Calculations on ordered Ba0.5Sr0.5PdZn in P-3m1 with r²SCAN yield a bulk modulus B of 51 GPa.

Calculations on WIr4Al3 in P4/mmm (on the lattice of WCu4Al3) with r²SCAN yield a ρph(300 K) in the ab plane of 6.187 μΩ-cm, a phonon-limited electrical resistivity ρc at room temperature of 6.567 μΩ-cm, an electron-phonon mass enhancement parameter λ of 0.343 and an electronic mean free path ℓ at room temperature of 30.38 nm.

With r2SCAN+rVV10 with HSE06 band edges, we obtain for cubic HfPdSn(100) with a rock-salt NbN(100) overlayer (remark: this method failed a lab check: a barrier's change between two metals on one substrate) an electron barrier height of 0.21 eV and a hole barrier height of 0.38 eV.

Calculations on TiAl3-type Pd3Tl in I4/mmm with r²SCAN yield a ΔHf of -0.24 eV/atom.

Calculations on Se4SnSr3 in Pmm2 with r2SCAN+rVV10 yield a hull distance of 20 meV atom⁻¹, a cohesive energy of 4.40 eV/atom, a density of 4.85 g/cm³ and a spin-orbit-corrected formation energy per atom of -1.887 eV/atom.

With r2SCAN+U, we obtain for CoF6Pt in P-31c a ΔHf of -1.87 eV/atom.

With r²SCAN, we obtain for HfNb2Cu in C2/m (no spin) a density of 10.23 g/cm³, a cohesive energy of 5.84 eV/atom and a Fermi-level density of states of 1.007 per eV per atom.

Calculations on InSe6Y3 in Cmc21 with r2SCAN+rVV10 yield a density of 5.34 g/cm³, an E_compound − E_competing phases of 17 meV atom⁻¹ and a cohesive energy of 4.98 eV/atom.

With HSE06 + SOC, we obtain for In0.8125Ga0.1875As0.375P0.625/In0.375Ga0.625As0.375P0.625, (110) orientation, at the in-plane lattice constant of InP a conduction-band edge of the second layer above that of the first layer of -0.025 eV, a valence-band edge of the first layer above that of the second layer of -0.129 eV, a computed band gap of the first layer of 1.047 eV and a computed band gap of the second layer of 0.893 eV.

With DD-RSH-CAM, we obtain for Al on Si's site in 24R-SiC in R3m (site 3a at 0 0 0.71) (remark: further charges may be stable) an acceptor ionization energy (-/0) of 0.65 eV and a (-/0) charge transition level below the CBM of 2.19 eV. As measured, SiC (phase not stated) has a defect level above the valence band of 0.27 eV (for Al, acceptor).

With r2SCAN+rVV10, we obtain for GeIr2O7 in C2221 a ΔHf of -1.12 eV/atom.

Calculations on C14H11O4Rb in C2/c with HSE06 yield a computed single-layer band gap of 4.59 eV.